- NiCu6 intermetallic (space group C2/m), -1.5% strain applied along the [010] axis: MEAM (force field) energy relative to the unstrained cell 1.403 meV/atom, uniaxial stress, positive in tension -2.662 GPa
- Ge1 Li2 Se4 Sr1 (space group I-42m), pressurized to 2 GPa: SCAN mean electron mass 0.37 electron masses
- Al3BNP3 (space group Cm), -1% biaxial strain in the (010) plane: HSE06 onset of strong absorption (10 per μm) 3.133 eV, reflectance at 589 nm 26.29 %, refractive index at 589 nm 3.103, extinction coefficient at 589 nm 0.061, refractive index at 193 nm 2.656, extinction coefficient at 193 nm 2.805
- C6H6BFO2 (space group P21/c): GW (G0W0@PBE) calculated band gap 6.37 eV
- zirconium selenide (Zr2Se3) (space group C2/m): r2SCAN+rVV10, from the Fermi surface mean plasma frequency 3.74 eV
- Cr2MnCo (space group Pmmm): r²SCAN reflectance (450 nm) 56 %, reflectance (550 nm) 53 %, reflectance (633 nm) 53 %, reflectance (650 nm) 53 %
- strontium zirconium oxide (Sr2ZrO4) (space group Pbam): r²SCAN Frohlich coupling (hole) 5.5, Frohlich coupling (electron) 2.9
- Ge1 O1 Se2 Sr1 (space group P212121): r²SCAN energy of formation -1.64 eV per atom
- S1 Sr3 Te2 (space group P-3m1): r2SCAN+rVV10 volume 33.5 Å³ per atom
- zirconium titanium indium nitride (Zr2TiInN) (space group P4/mmm): r²SCAN field gradient Vzz (N) -2.15 ×10²¹ V/m², field gradient's asymmetry (N) 0.00, quadrupole coupling size (N) 1.06 MHz, highest NQR line (N) 0.797 MHz
- manganese scandium oxide (Mn2Sc2O7) (space group Fd-3m): HSE06 calculated band gap 2.89 eV
- SmNiIn intermetallic (space group P-62m): r²SCAN mean phonon frequency (Sm) 94 cm-1, mean phonon frequency (Ni) 128 cm-1, mean phonon frequency (In) 114 cm-1